Computed values

At the AM05 level, B2 RuAl shows a formation energy from the elements of -0.62 eV atom⁻¹. Experimentally, it has a formation enthalpy of -120 kJ/mol, or -0.64 eV/atom.
At the r²SCAN level, monoclinic MgPtZn₁₁ in C2/m, No. 12 shows a reflectance at 450 nm of 73 %, a reflectance at 550 nm of 74 %, a reflectance at 633 nm of 75 % and a reflectance at 650 nm of 75 %.
At the r²SCAN level, MgZn2(AsO4)2 in P21/c (at 600 K) shows a phonon frequency at which cumulative κ_lat reaches 50% of the total of 50 cm-1 and a phonon frequency at which cumulative κ_lat reaches 90% of the total of 268 cm-1.
According to r²SCAN, CaAg2GaS4 in I-42m has a Ga–S nearest-neighbor distance of 2.29 Å, an Ag–S nearest-neighbor distance of 2.53 Å and a Ca–S nearest-neighbor distance of 2.87 Å.
According to r²SCAN, tetragonal V₅NiPd₄ in P4/mmm, No. 123 has a total magnetic moment per atom of 0.00 μB/atom.
According to HSE06 with spin–orbit coupling, electrons in Ba2SrSnS4 in Imma has a highest power factor normalised by the relaxation time at 300 K of 9.7 ×10¹⁰ W/(m K² s), a highest power factor normalised by the relaxation time at 600 K of 29 ×10¹⁰ W/(m K² s) and a highest power factor normalised by the relaxation time at 900 K of 51 ×10¹⁰ W/(m K² s).
At the PBEsol+DMFT level, the (001) surface of Ti2TaSi6 in C222 (6.5 Å film) shows a maximum dynamically screened moment of a d shell in the paramagnetic state of 0.255 μB, a maximum instantaneous local moment of a d shell of 1.658 μB and a quasiparticle mass renormalization of 1.125.
At the r²SCAN level, tetragonal LaIn(AsO₄)₂ in I-4, No. 82 (at T = 600 K) shows a median mean free path of heat carriers of 1.5 nm, a median vg of heat-carrying phonons of 2.1 km/s and a median lifetime of the phonons responsible for heat conduction of 0.80 ps.
According to r²SCAN, orthorhombic YPdZn in Pnma, No. 62 has a superconducting gap Δ of 0.021 meV, a London penetration length of 56 nm, a SC coherence length (ξ) of 3800 nm, a renormalized Sommerfeld coefficient γ0(1 + λep) of 4.6 mJ/(K² mol of formula units), a total DOS at the Fermi level (both spins) of 0.47 per eV per atom and a free-carrier plasma frequency of 4.1 eV.
At the r²SCAN shifted to the HSE06 gap level, trigonal ordered K₁.₅Na₀.₅PO₃F in P-3m1, No. 164 shows a direct-transition absorption onset at α = 1 × 10⁴ cm⁻¹ of 7.64 eV, a theoretical blueshift of the absorption onset from the bandgap of 1.13 eV, a direct-transition absorption onset at α = 10 × 10⁴ cm⁻¹ of 9.08 eV, a direct absorption coefficient at 589 nm of 0.00 per μm and an ideal solar conversion efficiency of a 0.5 micron thick PV cell without phonon-assisted absorption of 0.0 %.
At the r²SCAN level, monoclinic ordered Ta₂.₅Nb₂.₅W in C2/m, No. 12 shows a spectral width of the hyperbolic regime of 0.00 eV and a ⟨ε2^inter⟩ (800–2500 nm) of 35.
At the rVV10 level, a 2D sheet of monoclinic ZrVSe₄ in P2/m, No. 10 (thickness 1 layer) shows a cleaving energy of 0.46 J m-2.
According to r²SCAN, ScTiMo2C3 in Cm has a reflectance at 450 nm of 45 %, a reflectance at 550 nm of 50 %, a reflectance at 633 nm of 50 % and a reflectance at 650 nm of 50 %.
According to r²SCAN, Ti2MnIr2AgGa2 in P-4m2 has a total magnetic moment per atom of 0.00 μB/atom.
According to r²SCAN+rVV10, C4H12CoN2O6S2 in P21/c has a DOS effective mass md* of the conduction band of 17 m0, an effective density of states at the conduction band edge at 300 K of 1.8e+21 per cm³, an energy of the next same-spin conduction band above the lowest conduction band of 0.97 eV, a hole effective mass mp* of 19 m0, a density-of-states mass md* for holes of 12 m0 and a 300 K effective density of valence-band states NV of 1.1e+21 per cm³.
At the r²SCAN level, hexagonal Zr₄AgC₃ in P6₃/mmc, No. 194 shows a site-projected magnetic moment of Ag of 0.08 μB.
According to r²SCAN, cubic Y₈Pd₂₄Al in Pm-3m, No. 221 has a shear modulus G of 50.4 GPa, a Young's modulus of 135 GPa, a Poisson's ratio of 0.34, a theoretical density of 9.62 g cm⁻³, a B of 138 GPa and an elastic anisotropy index Aᵁ of 0.00.
According to r²SCAN+rVV10, Cs2IrCl6 in Fm-3m has a 300 K effective density of valence-band states NV of 2.2e+20 per cm³ and an energy separation between the spin-up and spin-down valence-band maxima of 0.22 eV.
At the AMSET without the carriers' screening of phonons (r²SCAN's bands fitted to HSE06's, with spin-orbit coupling) level, tetragonal SrWO₄ shows an AMSET-calculated electron mobility μe at 900 K of 0.0 cm²/(V s), an AMSET-calculated power factor (PF) at 900 K, maximised over electron concentration of 1.3 μW/(cm K²), an AMSET thermopower at n = 10¹⁹ cm⁻³ and T = 900 K of -608 μV/K, a maximum n-type thermoelectric figure of merit at 900 K for an assumed κL of 0.11, an AMSET electron mobility along the second-best axis at 900 K of 0.0 cm²/(V s) and a Fröhlich scattering rate for electrons in the pristine material at 900 K of 1300.1 per ps.
According to r²SCAN+rVV10 with HSE06 band edges, I4/mmm Ba2ZrO4(001) on Fm-3m GeTe(100) has a hole barrier from Ba₂ZrO₄ into GeTe of -4.46 eV and an electron barrier from GeTe into Ba₂ZrO₄ of -0.13 eV.
According to r²SCAN, Zn4BeS5 in I-4m2 (at 600 K) has a phonon frequency at 50% of cumulative κ_lat (grain size 100 nm) of 71 cm-1 and a phonon frequency at 90% of cumulative κ_lat (grain size 100 nm) of 158 cm-1.
At the r²SCAN level, BaCoGaGe2 in I4mm shows a site magnetic moment (max.) of 1.30 μB, a magnetic polarization J of 0.00 T, an absolute value of the spin polarization at EF of 0.00 % and an energy advantage of parallel spin alignment over the best alternative arrangement of -22 meV per magnetic atom.
According to r²SCAN with spin–orbit coupling, conduction electrons in hexagonal SrScSi₄N₇ in P6₃mc, No. 186 has a thermopower at 300 K for a doping level of 1e+18 cm⁻³ of -565 μV/K, a thermopower at 300 K for a doping level of 1e+19 cm⁻³ of -372 μV/K, a thermopower at 300 K for a doping level of 1e+20 cm⁻³ of -216 μV/K and a thermopower at 300 K for a doping level of 1e+21 cm⁻³ of -95 μV/K.
At the r²SCAN level, cubic Sc₄Ni₃PtSb₄ in P-43m, No. 215 shows a formation energy from the elements of -1.06 eV atom⁻¹.
According to r²SCAN+rVV10, monoclinic Rb₂PaPuSe₄ in P2/m, No. 10 has a Pa spin moment magnitude (with SOC) of 1.15 μB, a Pu spin moment magnitude (with SOC) of 4.89 μB and a total spin moment M_spin with spin–orbit coupling (SOC) of 6.76 μB per formula unit.
At the r²SCAN level, monoclinic BaSF in C2/m, No. 12 shows a root-mean-square displacement of Ba along one axis at 0 K of 0.039 Å, a root-mean-square displacement of S along one axis at 0 K of 0.060 Å and a root-mean-square displacement of F along one axis at 0 K of 0.066 Å.
At the r²SCAN level, the (01-11) surface plane of trigonal Nb₂Fe in P-3m1, No. 164 shows an E_surf of 2.45 J m-2.
According to vdW-DF-cx, 1T-HfSe₂ has a theoretical density of 7.64 g cm⁻³ and an energy relative to the most stable decomposition products of -147 meV per atom. In experiments on HfSe2 (P-3m1), the density is 7.46 g/cm³.
At the r²SCAN+rVV10 level, orthorhombic Ba₂MgSb₂ in Cmc2₁, No. 36 shows a formation energy from the elements of -1.16 eV atom⁻¹.
At the r²SCAN level, the 4H-SiC–a-Zr₀.₆Sc₀.₄O₁.₈ interface (remark: a learned potential made the glass) shows a density of the dielectric of 4.486 g cm⁻³ and a relative permittivity of the insulating film at optical frequencies of 4.206.
According to r²SCAN, Ga at an interstitial site in cubic FeNi₇ in Fm-3m, No. 225 has a net spin moment change of the simulation cell after inserting one gallium atom of -1.38 μB.
At the r²SCAN level, orthorhombic Pb₃O₄ in Pbam, No. 55 shows an average partial charge on lead by Bader partitioning of 1.56 e and an average partial charge on oxygen by Bader partitioning of -1.17 e.